Q: What does r2SCAN+U give for double perovskite Ca2CoTeO6?
A: The elastic constant C44 is 91.7 GPa, the elastic constant C55 is 70.8 GPa, the elastic constant C66 is 55.1 GPa, the elastic constant C15 is 4.7 GPa, the elastic constant C25 is -3.1 GPa and the elastic constant C35 is 6.9 GPa.

Task: estimate the r2SCAN result for In2WO6 (space group P212121).
Answer: elastic constant C11 200 GPa, elastic constant C12 132 GPa, elastic constant C13 125 GPa, elastic constant C22 266 GPa, elastic constant C23 134 GPa and elastic constant C33 261 GPa

Task: estimate the r2SCAN+rVV10 result for PbC10N2H8Br2 (space group C2/m, no. 12).
Answer: elastic constant C11 23.5 GPa, elastic constant C12 3.2 GPa, elastic constant C13 11.9 GPa, elastic constant C22 128 GPa, elastic constant C23 2.1 GPa and elastic constant C33 18.0 GPa

Task: estimate the r2SCAN result for Y2Cr4Al3C3 (space group C2/c, no. 15).
Answer: elastic constant C11 282 GPa, elastic constant C12 52.9 GPa, elastic constant C13 58.9 GPa, elastic constant C22 277 GPa, elastic constant C23 62.3 GPa and elastic constant C33 230 GPa

Q: What does r2SCAN+rVV10 give for Cu2U3O8(CO3)2(OH)2·4H2O (space group P-1, no. 2)?
A: The elastic constant C45 is 5.3 GPa, the elastic constant C46 is 12.3 GPa and the elastic constant C56 is 14.1 GPa.

Task: estimate the r2SCAN result for BaZn(SeO3)2 (space group P2_1/c, no. 14).
Answer: elastic constant C44 16.8 GPa, elastic constant C55 23.1 GPa, elastic constant C66 16.3 GPa, elastic constant C15 -2.9 GPa, elastic constant C25 -5.2 GPa and elastic constant C35 -1.2 GPa

Q: What does r2SCAN give for SrAlRuO6 (space group P312, no. 149)?
A: The elastic constant C11 is 215 GPa, the elastic constant C12 is 113 GPa, the elastic constant C13 is 55.7 GPa, the elastic constant C33 is 110 GPa, the elastic constant C44 is 37.4 GPa and the elastic constant C15 is -21.8 GPa.

Task: estimate the r2SCAN result for Ca2Ni5Ga4 (space group Fmmm, no. 69).
Answer: elastic constant C44 42.0 GPa, elastic constant C55 75.6 GPa and elastic constant C66 37.4 GPa

Task: estimate the r2SCAN result for Sc6CoRh5 (space group Cmmm).
Answer: elastic constant C44 59.3 GPa, elastic constant C55 59.3 GPa and elastic constant C66 74.0 GPa

Task: estimate the r2SCAN result for RhGe2 (space group C2/m, no. 12).
Answer: elastic constant C46 16.4 GPa

Q: What does r2SCAN give for Ag2Mg2SeO6 (space group C2/m, no. 12)?
A: The elastic constant C46 is 0.3 GPa.

Task: estimate the r2SCAN result for Mg7Rh2In2 (space group Immm, no. 71).
Answer: elastic constant C11 95.8 GPa, elastic constant C12 54.8 GPa, elastic constant C13 41.2 GPa, elastic constant C22 91.8 GPa, elastic constant C23 56.8 GPa and elastic constant C33 65.3 GPa

Task: estimate the r2SCAN result for SrRu2O6 (space group P-31m, no. 162).
Answer: elastic constant C11 222 GPa, elastic constant C12 120 GPa, elastic constant C13 65.3 GPa, elastic constant C33 101 GPa, elastic constant C44 40.6 GPa and elastic constant C15 14.6 GPa

Q: What does r2SCAN+rVV10 give for GaS2 (space group P-1, no. 2)?
A: The elastic constant C45 is -1.1 GPa, the elastic constant C46 is -2.2 GPa and the elastic constant C56 is 0.5 GPa.

Task: estimate the r2SCAN result for HgMn(SeCN)4 (space group I-4, no. 82).
Answer: elastic constant C11 22.6 GPa, elastic constant C12 7.6 GPa, elastic constant C13 7.1 GPa, elastic constant C33 6.8 GPa, elastic constant C44 4.3 GPa and elastic constant C66 2.2 GPa

Task: estimate the r2SCAN result for Ti4AuGeN2 (space group P-6m2, no. 187).
Answer: elastic constant C11 285 GPa, elastic constant C12 126 GPa, elastic constant C13 134 GPa, elastic constant C33 329 GPa and elastic constant C44 97.9 GPa

Q: What does r2SCAN+U give for GdNiO2 (space group C2/m, no. 12)?
A: The elastic constant C11 is 182 GPa, the elastic constant C12 is 69.5 GPa, the elastic constant C13 is 92.5 GPa, the elastic constant C22 is 178 GPa, the elastic constant C23 is 91.4 GPa and the elastic constant C33 is 243 GPa.

Q: What does r2SCAN+rVV10 give for ordered AgInTe0.5Se1.5 (space group C2, no. 5)?
A: The elastic constant C11 is 67.7 GPa, the elastic constant C12 is 45.0 GPa, the elastic constant C13 is 40.0 GPa, the elastic constant C22 is 59.8 GPa, the elastic constant C23 is 46.2 GPa and the elastic constant C33 is 67.6 GPa.

Task: estimate the r2SCAN result for Lu2FeS4 (space group Fd-3m).
Answer: elastic constant C11 105 GPa, elastic constant C12 58.1 GPa and elastic constant C44 37.8 GPa

Q: What does r2SCAN give for elpasolite Cs2KInF6 (space group Fm-3m, no. 225)?
A: The elastic constant C11 is 76.5 GPa, the elastic constant C12 is 17.8 GPa and the elastic constant C44 is 12.9 GPa.

Task: estimate the r2SCAN result for Zn2TiF8 (space group C2/m, no. 12).
Answer: elastic constant C46 2.3 GPa

Q: What does r2SCAN give for Y3CuGe3 (space group C2/m, no. 12)?
A: The elastic constant C44 is 76.6 GPa, the elastic constant C55 is 48.4 GPa, the elastic constant C66 is 60.8 GPa, the elastic constant C15 is -7.7 GPa, the elastic constant C25 is 7.5 GPa and the elastic constant C35 is 0.2 GPa.

Q: What does r2SCAN+rVV10 give for CsDySiS4 (space group P212121)?
A: The elastic constant C44 is 12.0 GPa, the elastic constant C55 is 7.0 GPa and the elastic constant C66 is 17.2 GPa.

Q: What does r2SCAN give for Ti2TaAlC2 (space group P6_3/mmc, no. 194)?
A: The elastic constant C11 is 369 GPa, the elastic constant C12 is 93.1 GPa, the elastic constant C13 is 99.9 GPa, the elastic constant C33 is 309 GPa and the elastic constant C44 is 141 GPa.